Cs1 Hg3 O6 Sb1 (R-3) | r2SCAN+rVV10 | unit cell volume (hexagonal axes, 33 atoms): 740.5 Å³ | volume per atom: 22.44 Å³
Cd2ThS4 (Cmmm) | PBEsol | unit cell volume: 327.5 Å³ | number of formula units Z: 2 | volume per atom: 23.40 Å³
potassium sulfide (K2S) (P6_3/mmc) | r2SCAN | unit cell volume: 170.3 Å³ | number of formula units Z: 2
Br5 In1 Se1 Ti1 (Pc) | r2SCAN+rVV10 | unit cell volume: 463.7 Å³ | number of atoms in the cell: 16
O5 Ta1 V1 (I4mm) | r2SCAN | unit cell volume (14 atoms): 236.7 Å³ | volume per atom: 16.91 Å³
PdSe (P42/m) | r2SCAN+rVV10 | unit cell volume: 316.5 Å³ | number of atoms in the cell: 16
Ge2 Te1 (P2_1/m) | optB88-vdW | unit cell volume: 176.5 Å³ | number of formula units Z: 2 | volume per atom: 29.41 Å³
F6 Hg1 Mg2 (P-31m) | r2SCAN+rVV10 | unit cell volume (9 atoms): 112.2 Å³
Al2 In1 N2 Sb1 (Cm) | r2SCAN | unit cell volume (Z = 2): 218.9 Å³
Au2 In1 La1 O4 (P-1) | r2SCAN | unit cell volume (Z = 8): 991.4 Å³
ReAlSn (I4mm) | HSE06 | unit cell volume (Z = 2): 96.99 Å³
Ag1 Li1 Te1 (Pnma) | PET-OMat-S (machine-learned potential) | unit cell volume: 291.8 Å³ | number of atoms in the cell: 12